Simulation summary

We ran DFT-r2SCAN on the (100) surface of Nb4CrSi3 [I4/mcm] (ending in Nb over Si) and found that its half the trace of the surface stress tensor (tensile positive) is 3.3 N/m.
We ran r²SCAN+rVV10 on the (101) surface of LaAuSb2 [P4/nmm] (ending in Sb over AuSb) and found that its half the trace of the surface stress tensor (tensile positive) is 0.6 N/m.
When a (100) slab of V<sub>4</sub>O<sub>9</sub> [Pnma] (O-terminated, with V, O and O beneath) is calculated with DFT-r2SCAN, the half the trace of the surface stress tensor (tensile positive) is -1.3 N/m.
When a (001) slab of VKP<sub>2</sub>S<sub>7</sub> [C2] (terminated by a half layer of K, with S beneath) is calculated with DFT-r2SCAN, the half the trace of the surface stress tensor (tensile positive) is -0.1 N/m.
We ran DFT-r2SCAN on the (001) surface of LiGaCl4 [P21/c] (ending in 2 Cl over Li) and found that its half the trace of the surface stress tensor (tensile positive) is 0.0 N/m.
When a (100) slab of Zn<sub>6</sub>TiMg<sub>5</sub> [Cmmm] (Zn6TiMg5-terminated, with Zn6TiMg5 beneath) is calculated with DFT-r2SCAN, the half the trace of the surface stress tensor (tensile positive) is 1.7 N/m.
When the (20-1) surface of Cs2PaF7 [C2/c] (ending in F over F) is calculated with DFT-r2SCAN, the half the trace of the surface stress tensor (tensile positive) is 0.3 N/m.
When a (30-31) slab of Ti<sub>3</sub>S<sub>4</sub> [P6<sub>3</sub>/m] (terminated by S (out of TiS<sub>2</sub>), with TiS (out of TiS<sub>2</sub>) and S beneath) is calculated with DFT-r2SCAN, the half the trace of the surface stress tensor (tensile positive) is 0.3 N/m.
We ran DFT-r2SCAN on the (100) surface of Nd2Ni2In [P4/mbm] (ending in half a plane of In over Ni) and found that its half the trace of the surface stress tensor (tensile positive) is 0.8 N/m.
We ran r²SCAN+rVV10 on AuTe2Cl(021) surface [Cmcm] (outermost layer Cl, subsurface Te) and found that its half the trace of the surface stress tensor (tensile positive) is 0.7 N/m.
When the (10-12) surface of InMoO4 [P-3m1] (ending in O over O) is calculated with r²SCAN+U, the half the trace of the surface stress tensor (tensile positive) is 0.2 N/m.
We ran DFT-r2SCAN on a (111) slab of L12 GaNi<sub>3</sub> (GaNi3-terminated, with GaNi3 beneath) and found that its half the trace of the surface stress tensor (tensile positive) is 2.4 N/m.
We ran DFT-r2SCAN on a (100) slab of PdP<sub>2</sub> [C2/c] (P-terminated, with Pd beneath) and found that its half the trace of the surface stress tensor (tensile positive) is -0.3 N/m.
When the (001) surface of WO3 [Pbcm] (ending in half a plane of O over WO2) is calculated with DFT-r2SCAN, the half the trace of the surface stress tensor (tensile positive) is 4.9 N/m.
When a (001) slab of HgAg<sub>2</sub>I<sub>4</sub> [I-4] (terminated by a half layer of Ag, with 2 I beneath) is calculated with r²SCAN+rVV10, the half the trace of the surface stress tensor (tensile positive) is 0.2 N/m.
We ran DFT-r2SCAN on a (001) slab of PtZrSi [Pnma] (Zr-terminated, with Si beneath) and found that its half the trace of the surface stress tensor (tensile positive) is 3.6 N/m.
We ran r²SCAN+rVV10 on a (0001) slab of SnPbTe<sub>2</sub> [R-3m] (terminated by a half layer of Sn, with Te beneath) and found that its half the trace of the surface stress tensor (tensile positive) is 0.3 N/m.
We ran r²SCAN+rVV10 on a (20-1) slab of Sn<sub>2</sub>Te<sub>5</sub> [C2/m] (Te-terminated, with Te and Sn beneath) and found that its half the trace of the surface stress tensor (tensile positive) is -0.3 N/m.
We ran DFT-r2SCAN on a (100) slab of L21 InAu<sub>2</sub>U (terminated by a half layer of Au, with UIn beneath) and found that its half the trace of the surface stress tensor (tensile positive) is 0.2 N/m.
When the (100) surface of Nd2Ta2O7Cl2 [C2/m] (ending in Cl (out of OCl) over Nd, O (out of OCl) and O) is calculated with DFT-r2SCAN (remark: 4f levels left out), the half the trace of the surface stress tensor (tensile positive) is 1.0 N/m.
When a (0001) slab of GaNi<sub>2</sub>Ba [R-3m] (terminated by a half layer of Ba, with Ni beneath) is calculated with DFT-r2SCAN, the half the trace of the surface stress tensor (tensile positive) is 0.6 N/m.
When a (100) slab of RhCoAs [Pnma] (Rh-terminated, with Co beneath) is calculated with DFT-r2SCAN, the half the trace of the surface stress tensor (tensile positive) is 0.2 N/m.
When a (110) slab of ZnMn<sub>3</sub>C [Pm-3m] (terminated by a half layer of Mn, with MnZnC beneath) is calculated with DFT-r2SCAN, the half the trace of the surface stress tensor (tensile positive) is 1.3 N/m.
We ran DFT-r2SCAN on a (10-10) slab of AuCaP [P6<sub>3</sub>/mmc] (terminated by a half layer of Ca, with AuP beneath) and found that its half the trace of the surface stress tensor (tensile positive) is -1.6 N/m.